Calculated properties

Compound & Symmetry & Functional & Result \\
\hline
CaMg3Zn8 & R3m & DFT (r2SCAN) & ε2^inter(0.5 eV) 147; ε2^inter(0.75 eV) 102; ε2^inter(1 eV) 59; ε2^inter(1.25 eV) 44; ε2^inter(1.5 eV) 41; ε2^inter(2 eV) 27 \\
cubic perovskite RbPaO3 & - & DFT (r2SCAN) & energy above the convex hull of competing phases -161 meV/atom \\